Simulation summary

With r²SCAN, we obtain for FrLuTe2 (P6_3/mmc) a unit-cell volume (Z = 2) of 313.5 Å³.
With GGA-PBEsol, we obtain for FrLi2AgS2 (C2/m) a unit cell volume of 377.8 Å³ and a number of atoms in the cell of 12.
Calculations on LiV2O4 (P2_1/m) with GGA-PBE yield a unit cell volume (14 atoms) of 154.6 Å³.
Calculations on CaPtGa3 (I4mm) with r2SCAN+rVV10 yield a volume of the unit cell (10 atoms) of 190.5 Å³ and a volume per atom of 19.05 Å³.
With r²SCAN, we obtain for Ta2CrZn (P4/mmm) a unit cell volume (Z = 1) of 61.04 Å³.
Calculations on Os5Ir2B7 (P-6m2) with r²SCAN yield a cell volume (Z = 1) of 145.6 Å³ and a volume per atom of 10.40 Å³.
Calculations on AuScO2 (P4/mmm) with DFT-LDA yield a unit cell volume (4 atoms) of 52.68 Å³.
Calculations on Zr4TaN4 (I4/m) with r2SCAN+rVV10 yield a unit cell volume of 231.5 Å³, a number of formula units Z of 2 and a volume per atom of 12.86 Å³.
With r²SCAN, we obtain for Sr(N3)Cl (P2_1/m) a unit-cell volume (10 atoms) of 169.9 Å³.
With GGA-PBEsol, we obtain for In5AlP6 (R3) a volume of the conventional unit cell (hexagonal axes) of 880.2 Å³, a number of formula units Z of 3 and a volume per atom of 24.45 Å³.
With r2SCAN+D3(BJ), we obtain for CaAlGeH (P3m1) a conventional cell volume (Z = 1) of 69.85 Å³.
With r²SCAN, we obtain for TaCrIr2 (I4/mmm) a unit cell volume (8 atoms) of 119.5 Å³.
With GGA-PBEsol, we obtain for TaNb2Co8Al (R3m) a unit cell volume (hexagonal axes) of 431.0 Å³ and a number of formula units Z of 3.
Calculations on YTaO4 (Pmn21) with GGA-PBEsol yield a volume of the unit cell of 150.0 Å³ and a number of atoms in the cell of 12.
With PET-OMat-S (machine-learned potential), we obtain for Zr8Cr (I4/mmm) a unit cell volume of 390.5 Å³ and a number of formula units Z of 2.
With r2SCAN+rVV10, we obtain for Sb2F5 (Pnnm) a unit cell volume of 441.6 Å³, a number of atoms in the cell of 28 and a volume per atom of 15.77 Å³.